Computed values

At the SevenNet-0+D3(BJ) (machine-learned potential) level, Mg3CdZn4O8 in Pm shows a unit cell volume (16 atoms) of 200.8 Å³ and a volume per atom of 12.55 Å³.
According to rev-vdW-DF2, W2Mo2S2Te5Se in Cm has a conventional cell volume of 563.9 Å³ and a number of formula units Z of 2.
At the DFT (r2SCAN) level, CSiZr2 in Pmmn shows a conventional cell volume (8 atoms) of 130.2 Å³.
According to BEEF-vdW, Bi2O2S in Pnnm has a unit-cell volume (Z = 2) of 185.5 Å³.
According to DFT (r2SCAN), MoN3V in Cmcm has a cell volume (20 atoms) of 195.0 Å³.
According to MACE-MPA-0 (machine-learned potential), CCd3Se in Pmmm (remark: doubtful: it relaxed to a cell whose proportions differ from the given one's by over 8%) has a unit-cell volume of 107.5 Å³ and a number of formula units Z of 1.
At the DFT (r2SCAN) level, Be4CuPd in F-43m shows a volume of the unit cell of 225.1 Å³ and a number of atoms in the cell of 24.
According to DFT (r2SCAN), Hf2Pb2CGe3 in Pmm2 has a volume of the unit cell (Z = 1) of 207.6 Å³.
At the DFT (r2SCAN) level, GaIrTi in P6_3/mmc shows a volume of the conventional unit cell (Z = 2) of 88.33 Å³ and a volume per atom of 14.72 Å³.
At the DFT (r2SCAN) level, FeSc2Ta in Imm2 shows a unit cell volume of 144.8 Å³ and a number of formula units Z of 2.
According to DFT (PBEsol), Li2PbSn in Fm-3m has a cell volume of 334.0 Å³ and a number of formula units Z of 4.
According to DFT (PBE), LaLuO3 in Pnma has a unit cell volume of 293.9 Å³ and a number of formula units Z of 4.
At the DFT (r2SCAN) level, Sc2Si in P63/mmc shows a conventional cell volume of 114.0 Å³ and a number of formula units Z of 2.
At the DFT (PBE) level, InAlPSb in P3m1 shows a cell volume V (4 atoms) of 112.8 Å³.
At the DFT (PBE) level, C3Cr7Sm2 in Cmmm shows a volume of the conventional unit cell of 607.7 Å³ and a number of atoms in the cell of 48.
According to PET-OMat-S (machine-learned potential), HfSi4V2W in Pm has a cell volume (8 atoms) of 116.4 Å³.
At the hybrid DFT (HSE06) level, Bi2Te3 in R-3c shows a volume of the conventional unit cell (hexagonal axes, Z = 6) of 1138 Å³.
At the r²SCAN+rVV10 level, BSe in R3m shows a unit cell volume (hexagonal axes, 12 atoms) of 195.4 Å³.
According to DFT (LDA), rock-salt CaS in Fm-3m has a cell volume (8 atoms) of 172.3 Å³.
At the rMS-RPBEl level, PbRh2Sn3 in Fmm2 shows a conventional cell volume (24 atoms) of 485.1 Å³.
According to DFT (r2SCAN), Co2Fe2MnTi3 in R-3m has a cell volume (hexagonal axes, Z = 3) of 304.3 Å³ and a volume per atom of 12.68 Å³.
At the DFT (PBEsol) level, Ti2Ru3Al in P4/mmm shows a cell volume of 83.06 Å³ and a number of atoms in the cell of 6.
According to PET-MAD-S 1.6 (machine-learned potential), In2GaN3 in I-4m2 has a cell volume V of 168.9 Å³ and a number of atoms in the cell of 12.
At the r²SCAN+rVV10 level, C15 ErPt2 shows a unit cell volume (Z = 8) of 433.7 Å³.